r²SCAN predicts that YPt2B2 (space group C2/c) has an elastic constant (C44) of 72.6 GPa, an elastic constant (C55) of 61.3 GPa, an elastic constant (C66) of 56.9 GPa, an elastic constant (C15) of -7.5 GPa, an elastic constant (C25) of 12.9 GPa and an elastic constant (C35) of 9.9 GPa. r²SCAN predicts that Ni10HoSi2 (space group P4/nmm) has a net moment without 4f moments of 0.00 μB per formula unit. r²SCAN+rVV10 gives the (1 1 0) surface of Cs$_2$P$_3$ (cesium phosphide) (space group Fmmm, no. 69) (outermost layer Cs, subsurface 2 P) an outer atoms move out from slab middle (Cs) of -0.01 Å. r²SCAN gives Hf$_7$B$_4$C$_4$ (space group Immm, no. 71) an interband ε2 (3 eV) of 18 and an interband ε2 (5 eV) of 8.0. r²SCAN predicts that CaCd2 (space group Imma) has a rms displacement along one axis at 298 K (Ca) of 0.124 Å and a rms displacement along one axis at 298 K (Cd) of 0.126 Å. rev-vdW-DF2 gives a neutral lanthanum vacancy in CsCl-type LaIn (space group Pm$\bar{3}$m, no. 221) (32 atoms per supercell) a density of states within about 0.4 eV of the Fermi level of 0.823 states/eV per atom. r²SCAN+rVV10 with HSE06 band edges gives ZnGa$_2$O$_4$ (100)/KMnF$_3$ (100) a valence offset (film less substrate) of -2.03 eV and a conduction offset (film less substrate) of -2.68 eV. r²SCAN+U gives FeHP$_2$O$_7$ (space group P2$_1$/c, no. 14) a field gradient Vzz (Fe) of -4.00 ×10²¹ V/m², a field gradient's asymmetry (Fe) of 0.27, a field gradient Vzz (H) of 2.90 ×10²¹ V/m², a field gradient's asymmetry (H) of 0.07, a quadrupole coupling size (H) of 0.200 MHz and a highest NQR line (H) of 0.154 MHz. r²SCAN predicts that PuAl$_3$ intermetallic (space group R$\bar{3}$m, no. 166) has a states at Fermi level with spin-orbit coupling of 0.89 per eV per atom. r²SCAN gives AlCrRhO6 (space group P42nm) (at 300 K) a lattice thermal conductivity of 20 W/(m K), an isotopically pure lattice thermal conductivity of 20 W/(m K), a lattice thermal conductivity in 100 nm grains of 11 W/(m K), a lattice thermal diffusivity of 6.6 mm²/s, an isochoric heat capacity of 3.05 MJ/(m³ K) and a heat capacity weighted anharmonic linewidth percent of frequency of 1.0. r²SCAN predicts that ScMnCoC$_2$ (scandium manganese cobalt carbide) (space group I$\bar{4}$m2, no. 119) has an interband ε2 (3 eV) of 10 and an interband ε2 (5 eV) of 13. r²SCAN predicts that neutral copper at an interstitial site in In$_2$Ga$_3$As$_4$Sb (space group Cm, no. 8) (30 atoms per supercell) has a largest shift of a host atom of 0.078 Å. SevenNet-0 (machine-learned potential) predicts that TaPdNi$_2$Ge$_2$ (tantalum palladium nickel germanide) (space group P4mm, no. 99) has a shear modulus (Hill average) of 14.32 GPa, a Young's modulus (Hill average) of 41.89 GPa, an elastic constant C11 of 196.3 GPa, an elastic constant C12 of 172.6 GPa, an elastic constant C13 of 173.0 GPa and an elastic constant C33 of 248.0 GPa. r²SCAN with HSE06's shift gives Zr$_{0.9}$Ti$_{0.1}$O$_x$ glass (remark: a learned potential made the glass) a computed Tauc gap of 4.663 eV and a refractive index at 633 nm of 2.214. r²SCAN predicts that Pd$_5$SiSb (space group P4/mmm, no. 123) has a mean Bader charge (Pd) of -0.30 e, a mean Bader charge (Si) of 0.97 e and a mean Bader charge (Sb) of 0.55 e. HSE06+SOC gives p-type carriers in Cs$_2$U$_2$O$_7$ (cesium uranium oxide) (space group C2/m, no. 12) a Seebeck coefficient at 300 K (doping 1e+18 per cm³) of 607 μV/K, a Seebeck coefficient at 300 K (doping 1e+19 per cm³) of 409 μV/K, a Seebeck coefficient at 300 K (doping 1e+20 per cm³) of 217 μV/K and a Seebeck coefficient at 300 K (doping 1e+21 per cm³) of 55 μV/K.